First-principles data

With r2SCAN, we obtain for O vacancy in amorphous Sc2O3 (mean over sites, Fermi level at the valence band's top, against O2 molecules) (remark: the same calculation in HSE06 failed its lab check; a learned potential made the glass) a ΔE_f (charge state +2) of -0.62 eV, a ΔE_f (charge state +1) of 2.79 eV, a ΔE_f (charge state 0) of 6.36 eV, a ΔE_f (charge state -1) of 10.49 eV and a ΔE_f (charge state -2) of 14.74 eV.

Calculations on a substitutional niobium impurity at the zirconium site in amorphous O₆₃.₆₄Zr₁₈.₁₈Al₁₈.₁₈ (averaged over sites, E_F = E_VBM, chemical potentials from bcc Nb and ω-Zr) with r2SCAN (remark: the same calculation in HSE06 failed its lab check; a learned potential made the glass) yield a ΔE_f (charge state +1) of 0.16 eV, a ΔE_f (charge state 0) of 3.16 eV and a ΔE_f (charge state -1) of 6.84 eV.

With r2SCAN, we obtain for a titanium interstitial in amorphous O₆₀Ga₄₀ (averaged over sites, E_F = E_VBM, μ_Ti from ω-Ti) (remark: the same calculation in HSE06 failed its lab check; a learned potential made the glass) a ΔE_f (charge state +3) of -8.31 eV, a ΔE_f (charge state +2) of -5.98 eV and a ΔE_f (charge state +1) of -3.29 eV.